Simulation summary

Calculations on CrBeSm3S7 [P63] with r2SCAN yield a √⟨u_c²⟩ of S at 298 K of 0.084 angstrom and a u_rms,⊥c(S, 298 K) of 0.088 angstrom. Calculations on Ba7Ir(BO3)6 [R-3] with r2SCAN yield a √⟨u_c²⟩ of Ba at 298 K of 0.096 angstrom, a u_rms,⊥c(Ba, 298 K) of 0.100 angstrom, a √⟨u_c²⟩ of Ir at 298 K of 0.061 angstrom, a u_rms,⊥c(Ir, 298 K) of 0.072 angstrom, a √⟨u_c²⟩ of B at 298 K of 0.084 angstrom and a u_rms,⊥c(B, 298 K) of 0.090 angstrom. With r2SCAN+rVV10, we obtain for artroeite (PbAlO2H2F3) a F rms displacement from equilibrium along a, ⟨u_a²⟩^(1/2), at 298 K of 0.106 angstrom, an rms vibrational amplitude of F in the b direction at 298 K of 0.138 angstrom and a √⟨u_c²⟩ of F at 298 K of 0.123 angstrom. With r2SCAN, we obtain for HfAl4C4 [P-3m1] a √⟨u_c²⟩ of Hf at 298 K of 0.054 angstrom, a u_rms,⊥c(Hf, 298 K) of 0.053 angstrom, a √⟨u_c²⟩ of Al at 298 K of 0.061 angstrom, a u_rms,⊥c(Al, 298 K) of 0.064 angstrom, a √⟨u_c²⟩ of C at 298 K of 0.061 angstrom and a u_rms,⊥c(C, 298 K) of 0.062 angstrom. With r2SCAN, we obtain for SnGaAsO6 [P-31c] a √⟨u_c²⟩ of O at 298 K of 0.068 angstrom and a u_rms,⊥c(O, 298 K) of 0.063 angstrom. Calculations on Y3BO3S3 [P-1] with r2SCAN yield an O rms displacement from equilibrium along a, ⟨u_a²⟩^(1/2), at 298 K of 0.089 angstrom, an rms vibrational amplitude of O in the b direction at 298 K of 0.098 angstrom, a √⟨u_c²⟩ of O at 298 K of 0.089 angstrom, a S rms displacement from equilibrium along a, ⟨u_a²⟩^(1/2), at 298 K of 0.082 angstrom, an rms vibrational amplitude of S in the b direction at 298 K of 0.080 angstrom and a √⟨u_c²⟩ of S at 298 K of 0.079 angstrom. Calculations on Fe3(PO4)2(OH)2 [P21/c] with r2SCAN+U yield a P rms displacement from equilibrium along a, ⟨u_a²⟩^(1/2), at 298 K of 0.062 angstrom, an rms vibrational amplitude of P in the b direction at 298 K of 0.066 angstrom, a √⟨u_c²⟩ of P at 298 K of 0.071 angstrom, an O rms displacement from equilibrium along a, ⟨u_a²⟩^(1/2), at 298 K of 0.087 angstrom, an rms vibrational amplitude of O in the b direction at 298 K of 0.095 angstrom and a √⟨u_c²⟩ of O at 298 K of 0.099 angstrom. With r2SCAN+U, we obtain for V2Sc4O9 [P-3c1] a √⟨u_c²⟩ of Sc at 298 K of 0.067 angstrom, a u_rms,⊥c(Sc, 298 K) of 0.066 angstrom, a √⟨u_c²⟩ of V at 298 K of 0.063 angstrom, a u_rms,⊥c(V, 298 K) of 0.063 angstrom, a √⟨u_c²⟩ of O at 298 K of 0.080 angstrom and a u_rms,⊥c(O, 298 K) of 0.075 angstrom. Calculations on ZnNd2BaS5 [I4/mcm] with r2SCAN yield a √⟨u_c²⟩ of S at 298 K of 0.099 angstrom and a u_rms,⊥c(S, 298 K) of 0.103 angstrom. Calculations on Pt2YSi2 [P4/nmm] with r2SCAN yield a √⟨u_c²⟩ of Y at 298 K of 0.079 angstrom, a u_rms,⊥c(Y, 298 K) of 0.077 angstrom, a √⟨u_c²⟩ of Pt at 298 K of 0.078 angstrom, a u_rms,⊥c(Pt, 298 K) of 0.078 angstrom, a √⟨u_c²⟩ of Si at 298 K of 0.074 angstrom and a u_rms,⊥c(Si, 298 K) of 0.080 angstrom. With r2SCAN, we obtain for CoErC2 [Amm2] a C rms displacement from equilibrium along a, ⟨u_a²⟩^(1/2), at 298 K of 0.078 angstrom, an rms vibrational amplitude of C in the b direction at 298 K of 0.058 angstrom and a √⟨u_c²⟩ of C at 298 K of 0.065 angstrom. With r2SCAN+rVV10, we obtain for In2Ba3As4 [C2/c] an As rms displacement from equilibrium along a, ⟨u_a²⟩^(1/2), at 298 K of 0.105 angstrom, an rms vibrational amplitude of As in the b direction at 298 K of 0.096 angstrom and a √⟨u_c²⟩ of As at 298 K of 0.119 angstrom. With r2SCAN, we obtain for Mn2WB4 [Immm] a W rms displacement from equilibrium along a, ⟨u_a²⟩^(1/2), at 298 K of 0.044 angstrom, an rms vibrational amplitude of W in the b direction at 298 K of 0.046 angstrom, a √⟨u_c²⟩ of W at 298 K of 0.046 angstrom, a Mn rms displacement from equilibrium along a, ⟨u_a²⟩^(1/2), at 298 K of 0.055 angstrom, an rms vibrational amplitude of Mn in the b direction at 298 K of 0.053 angstrom and a √⟨u_c²⟩ of Mn at 298 K of 0.049 angstrom. Calculations on BaTeS3 [Pnma] with r2SCAN+rVV10 yield a S rms displacement from equilibrium along a, ⟨u_a²⟩^(1/2), at 298 K of 0.137 angstrom, an rms vibrational amplitude of S in the b direction at 298 K of 0.137 angstrom and a √⟨u_c²⟩ of S at 298 K of 0.129 angstrom. Calculations on SiC [P3m1] with r2SCAN yield a √⟨u_c²⟩ of Si at 298 K of 0.049 angstrom, a u_rms,⊥c(Si, 298 K) of 0.049 angstrom, a √⟨u_c²⟩ of C at 298 K of 0.054 angstrom and a u_rms,⊥c(C, 298 K) of 0.054 angstrom. With r2SCAN+U, we obtain for Ta2NiBa3O9 [P-3m1] a √⟨u_c²⟩ of O at 298 K of 0.080 angstrom and a u_rms,⊥c(O, 298 K) of 0.081 angstrom.